Calculated properties

Crystal, Space group, Functional, Result
orthorhombic GeS, Pnma, r2SCAN + SOC, undoped electrical conductivity over relaxation time at 600 K 2.6e-05 ×10¹⁸ per Ω m s; undoped electrical conductivity over relaxation time at 900 K 0.0040 ×10¹⁸ per Ω m s
hexagonal ordered WSe₀.₅S₁.₅, "P6̄m2, hexagonal", HSE06 + SOC, undoped electrical conductivity over relaxation time along the a axis at 600 K 0.00018 ×10¹⁸ per Ω m s; undoped electrical conductivity over relaxation time along the a axis at 900 K 0.011 ×10¹⁸ per Ω m s